DFT results

IrV$_{2}$S$_{6}$ [P$\bar{1}$, No. 2]
functional: r2SCAN+rVV10
exfoliation energy: 21.0 meV/Å²
exfoliation energy: 65 meV/atom
exfoliation energy from a better stacking: 21.8 meV/Å²

tantalum triselenide (TaSe$_{3}$) [P2$_{1}$/m, No. 11]
functional: r2SCAN+D4
exfoliation energy: 19.0 meV/Å²
exfoliation energy without the dispersion term: 5.8 meV/Å²

Ba$_{4}$PN [P2/m, No. 10]
functional: r2SCAN+rVV10
exfoliation energy: 41.8 meV/Å²
exfoliation energy: 225 meV/atom
layer states at Fermi level: 1.19 per eV per atom
layer work function: 3.07 eV
layer thickness between outermost nuclei: 3.26 Å

InGaS$_{3}$ [C2/m, No. 12]
functional: r2SCAN+rVV10
exfoliation energy: 18.1 meV/Å²
exfoliation energy: 42 meV/atom
layer ionisation energy: 7.06 eV
layer electron affinity: 4.93 eV

LiPuI$_{4}$ [P2/m, No. 10]
functional: r2SCAN+rVV10
exfoliation energy: 11.8 meV/Å²
exfoliation energy: 65 meV/atom
layer ionisation energy: 6.10 eV
layer electron affinity: 5.09 eV

Ti$_{2}$CBi [Pmmn, No. 59]
functional: r2SCAN+rVV10
exfoliation energy: 30.4 meV/Å²
exfoliation energy: 50 meV/atom
layer states at Fermi level: 0.38 per eV per atom
layer work function: 4.15 eV
layer thickness between outermost nuclei: 7.50 Å

C7H5CaNO5 [P21/c]
functional: r2SCAN+rVV10
exfoliation energy: 24.7 meV/Å²
exfoliation energy: 25 meV/atom
exfoliation energy without relaxing the layer: 33.9 meV/Å²
layer ionisation energy: 7.11 eV
layer electron affinity: 3.36 eV

CaSbS$_{2}$F [P4/nmm, No. 129]
functional: r2SCAN+rVV10
exfoliation energy: 28.4 meV/Å²
exfoliation energy: 42 meV/atom
layer ionisation energy: 4.70 eV
layer electron affinity: 4.44 eV

SbOF3 [P21/c]
functional: r2SCAN+rVV10
exfoliation energy: 17.2 meV/Å²
exfoliation energy: 40 meV/atom
layer ionisation energy: 9.72 eV

TiTaO$_{4}$ [P2/m, No. 10]
functional: r2SCAN+rVV10
exfoliation energy: 23.4 meV/Å²

β-diarsenic tritelluride
functional: r2SCAN+D4
exfoliation energy: 18.4 meV/Å²
exfoliation energy without the dispersion term: 6.7 meV/Å²

TlMo2O2Cl7 [Pmmn]
functional: r2SCAN+U+rVV10
exfoliation energy: 15.0 meV/Å²
exfoliation energy: 41 meV/atom
layer ionisation energy: 7.36 eV

beta-gallium monosulfide [P6$_{3}$/mmc, No. 194]
functional: r2SCAN+rVV10
exfoliation energy: 15.4 meV/Å²
exfoliation energy without the dispersion term: 2.5 meV/Å²

C$_{3}$H$_{4}$KN$_{7}$O [P2$_{1}$, No. 4]
functional: r2SCAN+rVV10
exfoliation energy: 49.3 meV/Å²
exfoliation energy: 69 meV/atom
exfoliation energy without relaxing the layer: 65.9 meV/Å²
layer ionisation energy: 6.27 eV
layer electron affinity: 1.97 eV

dithallium selenide (Tl$_{2}$Se) [P6$_{3}$/mmc, No. 194]
functional: r2SCAN+rVV10
exfoliation energy: 20.5 meV/Å²
exfoliation energy without the dispersion term: 8.1 meV/Å²

HgGeBr$_{4}$ [C2/m, No. 12]
functional: r2SCAN+rVV10
exfoliation energy: 12.8 meV/Å²
exfoliation energy: 60 meV/atom
exfoliation energy from a better stacking: 13.1 meV/Å²

CrTaSe$_{5}$ [P2$_{1}$/m, No. 11]
functional: r2SCAN+rVV10
exfoliation energy: 27.7 meV/Å²
exfoliation energy: 73 meV/atom
layer states at Fermi level: 0.23 per eV per atom
layer band overlap: 0.30 eV
layer work function: 4.85 eV

Co$_{2}$TaTe$_{6}$ [C2/m, No. 12]
functional: r2SCAN+rVV10
exfoliation energy: 21.6 meV/Å²
exfoliation energy: 81 meV/atom
layer states at Fermi level: 0.12 per eV per atom
layer work function: 4.67 eV
layer thickness between outermost nuclei: 3.57 Å

RhBi$_{3}$ [Cmcm, No. 63]
functional: r2SCAN+rVV10
exfoliation energy: 39.8 meV/Å²
exfoliation energy: 161 meV/atom
layer states at Fermi level: 0.54 per eV per atom
layer work function: 3.99 eV
layer thickness between outermost nuclei: 4.76 Å

CoTeCl [C2/m, No. 12]
functional: r2SCAN+rVV10
exfoliation energy: 18.6 meV/Å²
exfoliation energy: 68 meV/atom
layer ionisation energy: 5.70 eV

PdAsSe$_{4}$ [P2/m, No. 10]
functional: r2SCAN+rVV10
exfoliation energy: 24.1 meV/Å²
exfoliation energy: 91 meV/atom
exfoliation energy from a better stacking: 24.7 meV/Å²
layer states at Fermi level: 0.43 per eV per atom
layer work function: 5.28 eV

CaMgBr$_{4}$ [C2/m, No. 12]
functional: r2SCAN+rVV10
exfoliation energy: 10.7 meV/Å²
exfoliation energy: 50 meV/atom
layer ionisation energy: 7.82 eV
layer electron affinity: 2.53 eV
layer thickness between outermost nuclei: 3.12 Å

SnSiP [Cmcm]
functional: r2SCAN+rVV10
exfoliation energy: 37.6 meV/Å²
exfoliation energy: 90 meV/atom
layer states at Fermi level: 0.20 per eV per atom
layer work function: 3.74 eV
layer thickness between outermost nuclei: 7.53 Å

Y2PI2 [R-3m]
functional: r2SCAN+D4
exfoliation energy: 10.98 meV/Å²

palladium(IV) oxide (PdO$_{2}$) [R$\bar{3}$m, No. 166]
functional: r2SCAN+rVV10
exfoliation energy: 13.3 meV/Å²
exfoliation energy: 35 meV/atom
exfoliation energy from a better stacking: 26.6 meV/Å²
layer ionisation energy: 7.93 eV

Cu$_{3}$Mg(OH)$_{6}$Cl$_{2}$ [P$\bar{3}$m1, No. 164]
functional: r2SCAN+rVV10
exfoliation energy: 45.1 meV/Å²
exfoliation energy: 83 meV/atom
layer ionisation energy: 5.52 eV
layer electron affinity: 4.54 eV

IrI2Cl [C2/m]
functional: r2SCAN+rVV10
exfoliation energy: 13.8 meV/Å²
exfoliation energy: 65 meV/atom
exfoliation energy from a better stacking: 14.8 meV/Å²

BiSbTe$_{3}$ [P2/m, No. 10]
functional: r2SCAN+rVV10
exfoliation energy: 19.5 meV/Å²
exfoliation energy: 63 meV/atom
layer ionisation energy: 5.32 eV

GaSnSe [R$\bar{3}$m, No. 166]
functional: r2SCAN+rVV10
exfoliation energy: 15.4 meV/Å²
exfoliation energy: 37 meV/atom
exfoliation energy from a better stacking: 16.3 meV/Å²
layer states at Fermi level: 0.11 per eV per atom
layer band overlap: 0.27 eV

Co2TeSe3 [C2/m]
functional: r2SCAN+rVV10
exfoliation energy: 33.8 meV/Å²
exfoliation energy: 121 meV/atom
exfoliation energy without relaxing the layer: 46.6 meV/Å²
layer states at Fermi level: 0.49 per eV per atom
layer work function: 5.38 eV

C$_{4}$H$_{9}$CuNO$_{3}$ [P2$_{1}$/c, No. 14]
functional: r2SCAN+rVV10
exfoliation energy: 13.4 meV/Å²
exfoliation energy: 13 meV/atom
layer ionisation energy: 4.28 eV
layer electron affinity: 2.42 eV

zirconium tritelluride (ZrTe$_{3}$) [P2$_{1}$/m, No. 11]
functional: r2SCAN+rVV10
exfoliation energy: 23.5 meV/Å²
exfoliation energy: 68 meV/atom
layer states at Fermi level: 0.29 per eV per atom
layer band overlap: 0.61 eV
layer work function: 5.09 eV